Calculations on beta-lead(II) oxide ((100) biaxial strain, ε = -1%) with rVV10 yield a lowest optical phonon frequency at Γ (imaginary shown as negative) of 57.41 1/cm. Calculations on trigonal RuCu2 (space group P-3m1, #164) with PBEsol yield a lowest optical phonon frequency at Γ (imaginary shown as negative) of 109.2 1/cm, a phonon contribution to the basal-plane electrical resistivity at 300 K of 11.30 μΩ-cm, a c-axis electron-phonon resistivity at 300 K of 14.27 μΩ-cm, a λ_e-ph of 0.467 and an electron mean free path at 300 K of 5.928 nm. With PET-MAD-S 1.6 (machine-learned potential), we obtain for orthorhombic BaCaCdP2 (space group Cmc21, #36) a lowest optical phonon frequency at Γ (imaginary shown as negative) of 62.27 1/cm, an orientation-averaged phonon thermal conductivity at 300 K of 2.472 W m⁻¹ K⁻¹ and an average lattice thermal conductivity of the isotopically pure crystal at 300 K of 2.489 W m⁻¹ K⁻¹. Calculations on tetragonal Na2SbO3F (space group I4mm, #107) with SevenNet-0 (machine-learned potential) yield a lowest optical phonon frequency at Γ (imaginary shown as negative) of 63.12 1/cm. With HSE03, we obtain for In3Sb2 (space group P-3m1) a lowest optical phonon frequency at Γ (imaginary shown as negative) of 52.05 1/cm. With PET-MAD-S 1.6 (machine-learned potential), we obtain for FeSi-type ruthenium monosilicide a lowest optical phonon frequency at Γ (imaginary shown as negative) of 134.8 1/cm. Calculations on rhombohedral RbScIn2I6 (space group R3, #146) with PBEsol yield a lowest optical phonon frequency at Γ (imaginary shown as negative) of 25.55 1/cm, an ε_∞ (isotropic average) of 5.330 and a direction-averaged n(0) of 2.309. Calculations on orthorhombic RbAuS (space group Cmcm, #63) with r2SCAN yield a lowest optical phonon frequency at Γ (imaginary shown as negative) of 34.31 1/cm.